α-Cd3P2 [P42/nmc]
functional: rVV10
formation energy: -0.05 eV/atom
measured: formation enthalpy = -113 kJ/mol (298 K)

TaInMg2O6 [R3], hole transport
functional: r²SCAN + SOC
(S²σ/τ)_max at T = 300 K: 27 ×10¹⁰ W/(m K² s)
(S²σ/τ)_max at T = 600 K: 37 ×10¹⁰ W/(m K² s)
(S²σ/τ)_max at T = 900 K: 37 ×10¹⁰ W/(m K² s)

Ir3YSi2 [P6/mmm]
functional: r²SCAN
B0: 225 GPa

Cr2SrRb2O8 [R-3m]
functional: r²SCAN
dNN(Cr–O): 1.62 Å
dNN(Sr–O): 2.61 Å
dNN(Rb–O): 2.75 Å

RuFe4Ta5 [P4/mmm]
functional: r²SCAN + SOC
magnetocrystalline anisotropy energy per unit volume: 2.41 MJ/m³
magnetic anisotropy energy (MAE): 0.55 meV per magnetic atom
anisotropy field Ba: 16 T
magnetic hardness parameter: 4.74
upper limit of the energy product: 27 kJ/m³
spin contribution to the magnetization: 0.37 T

Ba5Nb4O15 (0001)/trigonal La2O3 (0001) interface
functional: r²SCAN+rVV10
ideal work of separation (W_sep): 0.712 J/m^2
shortest film–substrate distance: 2.51 Å
interface dipole potential step ΔV: -1.20 eV

SnPbO3 [C2/m]
functional: HSE06+BSE
ground-state direct-exciton binding energy: 0.419 eV
refractive index at 589 nm including excitonic effects: 2.476

Sc2SbSe [R-3m]
functional: LDA
lowest zone-centre optic mode frequency (negative when imaginary): 150.0 cm⁻¹

HfAl2Sr3O9 [P-3m1]
functional: HSE06
calculated bandgap: 0.00 eV

Np2Ba3O7 [I4/mmm]
functional: HSE06
calculated bandgap: 2.96 eV

Pt3B [P6322]
functional: r²SCAN
dNN(Pt–B): 2.12 Å

CuBa2TeO6 [I4/mmm]
functional: r²SCAN
modulus of rigidity: 65.1 GPa
Young's modulus (Y): 165 GPa
Poisson ratio: 0.27
density: 6.85 g/cm^3
B: 112 GPa
elastic anisotropy (universal index): 0.67

AlBa2LiS4 [P21/m]
functional: r²SCAN+rVV10 shifted to the HSE06 gap
refractive index n (λ → ∞): 2.13
electronic dielectric constant: 4.52
refractive index at a wavelength of 589 nm: 2.20
long-wavelength birefringence: 0.034
birefringence Δn at 589 nm: 0.036
Abbe number Vd: 22

LaI2F [P63/mmc]
functional: r²SCAN+rVV10
electron effective mass mn* (density of states): 1.5 mₑ
NC (300 K): 4.5e+19 cm^-3
energy difference between the first and second conduction bands: 0.00 eV
hole effective mass: 1.7 mₑ
mh* (DOS): 2.7 mₑ
effective DOS Nv (T = 300 K): 1.1e+20 cm^-3

AlAuCu2 [I4/mmm]
functional: r²SCAN
Cu 3d electron count per atom (filled states): 9.8
band center ε_3d − EF of occupied Cu states: -3.08 eV
Au 5d electron count per atom (filled states): 9.6
band center ε_5d − EF of occupied Au states: -5.77 eV
Al 3p electron count per atom (filled states): 2.6
band center ε_3p − EF of occupied Al states: -4.36 eV

BPSe4 [I-4], hole transport
functional: HSE06 + SOC
(S²σ/τ)_max at T = 300 K: 8.6 ×10¹⁰ W/(m K² s)
(S²σ/τ)_max at T = 600 K: 23 ×10¹⁰ W/(m K² s)
(S²σ/τ)_max at T = 900 K: 35 ×10¹⁰ W/(m K² s)